Calculated properties

CrMo [Fd-3m] / OFR2 / unit cell volume: 214.0 Å³ / number of formula units Z: 8 / volume per atom: 13.38 Å³
hexagonal Nb [No. 194] / EAM (force field) / unit-cell volume: 229.0 Å³ / number of atoms in the cell: 12
tetragonal TaPd [No. 129] / GGA-PBEsol / cell volume (Z = 2): 64.44 Å³
orthorhombic Ti2GeO [No. 65] / MACE-MPA-0 (machine-learned potential) (remark: doubtful: it relaxed to a cell whose proportions differ from the given one's by over 8%) / unit-cell volume: 121.4 Å³ / number of formula units Z: 2 / volume per atom: 15.18 Å³
monoclinic NbSn3S6Se2 [No. 8] / MACE-MPA-0 (machine-learned potential) / unit-cell volume: 588.8 Å³ / number of atoms in the cell: 24 / volume per atom: 24.53 Å³
Ge3Si3N8 [Pm] / PET-OMat-S (machine-learned potential) / unit cell volume (14 atoms): 162.8 Å³ / volume per atom: 11.63 Å³
hexagonal TiCuIn [No. 194] / HSE / unit cell volume: 100.1 Å³ / number of formula units Z: 2
double perovskite Ba2YSbO6 [No. 225] / r²SCAN / cell volume (40 atoms): 600.0 Å³ / volume per atom: 15.00 Å³
monoclinic Zr5O3 [No. 12] / r²SCAN / unit-cell volume (Z = 6): 713.8 Å³
tetragonal Zr2Ni2GeSb [No. 122] / GGA-PBEsol / unit-cell volume: 421.1 Å³ / number of atoms in the cell: 24 / volume per atom: 17.54 Å³
cubic Cu4OS [No. 215] / GGA-PBEsol / unit cell volume (Z = 1): 93.17 Å³ / volume per atom: 15.53 Å³
NaCl-type TmAs / BLYP / unit-cell volume (Z = 4): 197.9 Å³
hexagonal GeSiC2 [No. 187] / LDA / unit cell volume (4 atoms): 57.62 Å³
rhombohedral BaB2SnO6 [No. 148] / MS1 / unit cell volume (hexagonal axes, Z = 3): 392.9 Å³ / volume per atom: 13.10 Å³
Fe2InSi [P4/mmm] / GGA-PBEsol / conventional cell volume: 50.53 Å³ / number of formula units Z: 1
Na2MnH2O [Cc] / r²SCAN / cell volume V (Z = 4): 294.5 Å³
rhombohedral LiHTaNbO6 [No. 146] / GGA-PBE / volume of the conventional unit cell (hexagonal axes, Z = 3): 335.4 Å³
monoclinic CoRuNi2Ge4 [No. 6] / GGA-PBEsol / unit cell volume (8 atoms): 107.3 Å³
orthorhombic Ni14CuGa [No. 38] / r²SCAN / cell volume V (Z = 2): 343.4 Å³
ZnHg3S4 [P-43m] / GGA-PBEsol / volume of the unit cell: 190.3 Å³ / number of formula units Z: 1
trigonal LiTiTe2 [No. 164] / GAM / unit cell volume: 101.2 Å³ / number of atoms in the cell: 4
TaNb7 [Immm] / PET-MAD-S 1.6 (machine-learned potential) / unit cell volume: 291.7 Å³ / number of formula units Z: 2
cubic Ti3Ga [No. 221] / r²SCAN / volume of the unit cell: 64.32 Å³ / number of formula units Z: 1 / volume per atom: 16.08 Å³
cubic Sr3AlO [No. 221] / r²SCAN / unit cell volume: 137.9 Å³ / number of atoms in the cell: 5 / volume per atom: 27.59 Å³